[r2SCAN+rVV10 shifted to the HSE06 gap] TaVSe3 (space group C2/m): refractive index in the long-wavelength limit = 4.16, optical permittivity ε_opt = 17.3, refractive index at 589 nm = 3.37, zero-frequency electronic birefringence Δn(0) = 1.418, double refraction for 589 nm light = 0.167, photon energy hν at the 1 per micron onset of direct absorption = 0.67 eV
[HSE] LaYGeSe (space group R3m): theoretical bandgap = 0.00 eV
[LDA] orthorhombic AlNbO4 (aluminium niobate) (space group Cmmm, no. 65) (remark: doubtful: it includes the strain energy of another functional's geometry): E_f = -3.17 eV atom⁻¹
[r2SCAN+U] trigonal BaNpTiO6 (space group P-31c, no. 163): magnitude of the Np spin magnetic moment with spin-orbit coupling = 0.96 Bohr magnetons, total spin moment M_spin with spin–orbit coupling (SOC) = 0.94 μB per formula unit
[r²SCAN] La2Ni3 on top of InGaP2(110): interfacial energy = -2.14 J/m2
[r2SCAN+rVV10] monoclinic FrAm2Cl8 (space group C2/m, no. 12): minimum americium–chlorine bond distance d_min = 2.74 Å, minimum francium–chlorine bond distance d_min = 3.51 Å
[a learned potential] a-Si0.77Y0.13Mg0.05Ta0.05O1.461N0.299: density = 3.099 g/cm3, atomic number density ρ_0 = 72.551 atoms/nm³, cation coordination number (average) = 4.361
[HSE06+SOC] rhombohedral Nb2O3 (niobium sesquioxide) (space group R-3, no. 148), positive charge carriers (holes): thermoelectric power at 600 K and a carrier density of 1e+18 cm⁻³ = 341 μV K⁻¹, thermoelectric power at 600 K and a carrier density of 1e+19 cm⁻³ = 355 μV K⁻¹, thermoelectric power at 600 K and a carrier density of 1e+20 cm⁻³ = 197 μV K⁻¹, thermoelectric power at 600 K and a carrier density of 1e+21 cm⁻³ = 53 μV K⁻¹
[r²SCAN] orthorhombic Rh5Ga6 (space group Immm, no. 71): electronic density of states at the Fermi level N(E_F) = 0.30 per eV per atom
[r²SCAN] trigonal Ni6Pb3As5 (space group P-3m1, no. 164): elastic shear modulus = 20 GPa, Young's modulus = 56 GPa
[DD-r2SCANH] monoclinic GeHfN2O (space group Cm, no. 8): theoretical direct band gap = 4.613 eV
[r²SCAN] BaZnBe2F8 (space group C2/m): valence-band separation E_v1 − E_v2 = 0.26 eV
[r²SCAN] perovskite-type YRh3B (space group Pm-3m, no. 221): Fermi-level DOS projected onto Y 4d orbitals (per eV per Y atom) = 0.066, Fermi-level DOS projected onto Rh 4d orbitals (per eV per Rh atom) = 0.93, Fermi-level DOS projected onto B 2p orbitals (per eV per B atom) = 0.024
[r²SCAN] hexagonal Ti6CuGa2 (space group P-62m, no. 189): Cu-site V_zz = 6.34 ×10²¹ V/m², quadrupole asymmetry parameter for copper = 0.00, absolute value of the nuclear quadrupole coupling constant of copper = 33.7 MHz, Cu NQR frequency ν_NQR (highest line) = 16.9 MHz, Ga-site V_zz = 10.5 ×10²¹ V/m², quadrupole asymmetry parameter for gallium = 0.00
[r²SCAN] orthorhombic Pu3Ir4P4 (space group Immm, no. 71): E_f = -1.11 eV atom⁻¹
[r²SCAN] CaY4Ag5 (space group P4/mmm): hyperbolic bandwidth = 0.00 eV, mean interband ε″ (800–2500 nm) = 29